DFT results

[DFT-r2SCAN] Cu2AlBSe4 (I-4): energy of formation = -0.46 eV per atom